DFT results

Compound; Space group; Functional; Result
thallium hexachloroplatinate (Tl2PtCl6); Fm-3m; r²SCAN+rVV10; "principal EFG component Vzz at the Tl site 0.00 ×10²¹ V/m²; principal EFG component Vzz at the Pt site 0.00 ×10²¹ V/m²; principal EFG component Vzz at the Cl site 25.8 ×10²¹ V/m²; EFG asymmetry (Cl) 0.00; absolute value of the nuclear quadrupole coupling constant of chlorine 51.0 MHz; highest Cl NQR frequency 25.5 MHz"
Fe3CoNi6; P2_1/m; r2SCAN meta-GGA; "principal EFG component Vzz at the Co site 0.85 ×10²¹ V/m²; EFG asymmetry (Co) 0.53; absolute value of the nuclear quadrupole coupling constant of cobalt 8.60 MHz; highest Co NQR frequency 1.79 MHz"
SrMgRu2Ge2; P4mm; r2SCAN meta-GGA; "principal EFG component Vzz at the Sr site -4.47 ×10²¹ V/m²; EFG asymmetry (Sr) 0.00; absolute value of the nuclear quadrupole coupling constant of strontium 32.9 MHz; highest Sr NQR frequency 5.49 MHz; principal EFG component Vzz at the Mg site -0.24 ×10²¹ V/m²; EFG asymmetry (Mg) 0.00"
Ag2CuMgF6; P2_1/c; r²SCAN+U; "principal EFG component Vzz at the Mg site 0.67 ×10²¹ V/m²; EFG asymmetry (Mg) 0.11; absolute value of the nuclear quadrupole coupling constant of magnesium 3.23 MHz; highest Mg NQR frequency 0.966 MHz"
BaAgP; P2_13; r²SCAN+rVV10; "principal EFG component Vzz at the Ba site 3.59 ×10²¹ V/m²; EFG asymmetry (Ba) 0.00; absolute value of the nuclear quadrupole coupling constant of barium 20.5 MHz; highest Ba NQR frequency 10.2 MHz; principal EFG component Vzz at the Ag site 23.1 ×10²¹ V/m²; EFG asymmetry (Ag) 0.00"
BaSrLuBiO6; Pc; r2SCAN meta-GGA; "principal EFG component Vzz at the Ba site -6.99 ×10²¹ V/m²; EFG asymmetry (Ba) 0.34; absolute value of the nuclear quadrupole coupling constant of barium 39.9 MHz; highest Ba NQR frequency 20.3 MHz; principal EFG component Vzz at the Sr site -3.97 ×10²¹ V/m²; EFG asymmetry (Sr) 0.19"
MoCl5; P-1; r²SCAN+U+rVV10; "principal EFG component Vzz at the Mo site 4.15 ×10²¹ V/m²; EFG asymmetry (Mo) 0.39; absolute value of the nuclear quadrupole coupling constant of molybdenum 2.21 MHz; highest Mo NQR frequency 0.644 MHz"
V2FeRu; P4/mmm; r2SCAN meta-GGA; "principal EFG component Vzz at the V site 0.10 ×10²¹ V/m²; EFG asymmetry (V) 0.00; absolute value of the nuclear quadrupole coupling constant of vanadium 0.129 MHz; highest V NQR frequency 0.028 MHz; principal EFG component Vzz at the Fe site 1.46 ×10²¹ V/m²; EFG asymmetry (Fe) 0.00"
RuPtSb6; C2/m; r²SCAN+rVV10; "principal EFG component Vzz at the Ru site -1.75 ×10²¹ V/m²; EFG asymmetry (Ru) 0.26; absolute value of the nuclear quadrupole coupling constant of ruthenium 19.5 MHz; highest Ru NQR frequency 5.77 MHz"
FrAuBr4; P2_1/c; r²SCAN+rVV10; "principal EFG component Vzz at the Fr site -8.55 ×10²¹ V/m²; EFG asymmetry (Fr) 0.58"
Sc3RhPtGa3Ge; P-6; r2SCAN meta-GGA; "principal EFG component Vzz at the Ga site 6.85 ×10²¹ V/m²; EFG asymmetry (Ga) 0.02; absolute value of the nuclear quadrupole coupling constant of gallium 28.3 MHz; highest Ga NQR frequency 14.2 MHz; principal EFG component Vzz at the Ge site -9.29 ×10²¹ V/m²; EFG asymmetry (Ge) 0.00"
NbV2Sn; P4/mmm; r2SCAN meta-GGA; "principal EFG component Vzz at the Nb site -9.56 ×10²¹ V/m²; EFG asymmetry (Nb) 0.00; absolute value of the nuclear quadrupole coupling constant of niobium 74.0 MHz; highest Nb NQR frequency 12.3 MHz; principal EFG component Vzz at the V site -5.20 ×10²¹ V/m²; EFG asymmetry (V) 0.51"
CaLa2Pt4Ge3; P-4m2; r2SCAN meta-GGA; "principal EFG component Vzz at the Ca site 3.34 ×10²¹ V/m²; EFG asymmetry (Ca) 0.00; absolute value of the nuclear quadrupole coupling constant of calcium 3.29 MHz; highest Ca NQR frequency 0.706 MHz; principal EFG component Vzz at the La site 6.96 ×10²¹ V/m²; EFG asymmetry (La) 0.62"
LiPbNpO5; C2/c; r2SCAN meta-GGA; "principal EFG component Vzz at the Li site -0.061 ×10²¹ V/m²; EFG asymmetry (Li) 0.90; absolute value of the nuclear quadrupole coupling constant of lithium 0.059 MHz; highest Li NQR frequency 0.033 MHz; principal EFG component Vzz at the Pb site 33.2 ×10²¹ V/m²; EFG asymmetry (Pb) 0.65"
HgMnCl4; R-3m; r²SCAN+U+rVV10; "principal EFG component Vzz at the Mn site 1.43 ×10²¹ V/m²; EFG asymmetry (Mn) 0.00; absolute value of the nuclear quadrupole coupling constant of manganese 11.4 MHz; highest Mn NQR frequency 3.43 MHz"
BaMgSe2; Cmcm; r²SCAN+rVV10; "principal EFG component Vzz at the Ba site 4.20 ×10²¹ V/m²; EFG asymmetry (Ba) 0.74; absolute value of the nuclear quadrupole coupling constant of barium 24.0 MHz; highest Ba NQR frequency 13.1 MHz; principal EFG component Vzz at the Mg site 0.75 ×10²¹ V/m²; EFG asymmetry (Mg) 0.43"
copper germanium selenide (Cu2GeSe3); Cc; r2SCAN meta-GGA; "principal EFG component Vzz at the Ge site -6.17 ×10²¹ V/m²; EFG asymmetry (Ge) 0.79; absolute value of the nuclear quadrupole coupling constant of germanium 29.3 MHz; highest Ge NQR frequency 4.62 MHz"
Pb4MnSb3O13; Cm; r²SCAN+U; "principal EFG component Vzz at the Mn site -6.84 ×10²¹ V/m²; EFG asymmetry (Mn) 0.04; absolute value of the nuclear quadrupole coupling constant of manganese 54.6 MHz; highest Mn NQR frequency 16.4 MHz"
Mn2Ir5GeB2; P4/mbm; r2SCAN meta-GGA; "principal EFG component Vzz at the Mn site 1.87 ×10²¹ V/m²; EFG asymmetry (Mn) 0.92; absolute value of the nuclear quadrupole coupling constant of manganese 15.0 MHz; highest Mn NQR frequency 4.01 MHz; principal EFG component Vzz at the Ge site 8.73 ×10²¹ V/m²; EFG asymmetry (Ge) 0.00"
ScCoGa; P-62m; r2SCAN meta-GGA; "principal EFG component Vzz at the Sc site 1.23 ×10²¹ V/m²; EFG asymmetry (Sc) 0.17; absolute value of the nuclear quadrupole coupling constant of scandium 6.56 MHz; highest Sc NQR frequency 1.40 MHz; principal EFG component Vzz at the Ga site 4.53 ×10²¹ V/m²; EFG asymmetry (Ga) 0.20"
CaBi3; Cmcm; r²SCAN+rVV10; "principal EFG component Vzz at the Ca site 0.95 ×10²¹ V/m²; EFG asymmetry (Ca) 0.04; absolute value of the nuclear quadrupole coupling constant of calcium 0.937 MHz; highest Ca NQR frequency 0.201 MHz"
Sr3RhZn3; C2/m; r2SCAN meta-GGA; "principal EFG component Vzz at the Rh site -2.92 ×10²¹ V/m²; EFG asymmetry (Rh) 0.30"
ScTe; P-6m2; r²SCAN+rVV10; "principal EFG component Vzz at the Sc site -1.04 ×10²¹ V/m²; EFG asymmetry (Sc) 0.00; absolute value of the nuclear quadrupole coupling constant of scandium 5.56 MHz; highest Sc NQR frequency 1.19 MHz; principal EFG component Vzz at the Te site 3.41 ×10²¹ V/m²; EFG asymmetry (Te) 0.00"
La2Pt6GaB; I4mm; r2SCAN meta-GGA; "principal EFG component Vzz at the La site 2.38 ×10²¹ V/m²; absolute value of the nuclear quadrupole coupling constant of lanthanum 11.9 MHz; highest La NQR frequency 2.54 MHz; principal EFG component Vzz at the Ga site -4.31 ×10²¹ V/m²; EFG asymmetry (Ga) 0.00"